Calculations on ZrGe2O6 [Cm] with HSE06+BSE yield a binding energy of the lowest direct exciton of 0.726 eV, an energy of the lowest bright exciton of 4.955 eV and a refractive index at 589 nm with excitons of 2.121.